crystal, space group, case, functional, remark, substitution energy [eV]
GeS4SeSn4, "Cm, no. 8", "point defect In_Sn (site 1 of 4), sublattice concentration 1/12", DFT-LDA, doubtful: it includes the strain energy of another functional's geometry, 0.21
CaO, -, "point defect Cd_Ca, sublattice concentration 1/16", TM, -, 3.67
AgCuCdSiTe4, I-4, "Ga substituting for Cd, 1 in 5", DFT (PBEsol), doubtful, 0.59
ordered SnS0.5Se0.5, "R3m, no. 160", "point defect In_Sn (next to 3 S), sublattice concentration 1/14", PET-OMat-S (machine-learned potential), doubtful: it includes the strain energy of another functional's geometry, 0.02
Ca2CuGa4Pt3, "P-4m2, no. 115", "point defect Na_Ca, sublattice concentration 1/8", DFT (PBEsol), -, 1.57
As4In5N, "I-4, no. 82", "point defect Cd_In (next to 4 As), sublattice concentration 1/20", DFT (PBEsol), doubtful: it includes the strain energy of another functional's geometry, 0.97
HgMg3S6Zn2, "Cm, no. 8", "point defect In_Mg (site 2 of 3), sublattice concentration 1/9", r2SCAN meta-GGA, -, 3.13
tetragonal GeO2, -, "point defect Sn_Ge, sublattice concentration 1/16", MS1, doubtful: it includes the strain energy of another functional's geometry, 0.53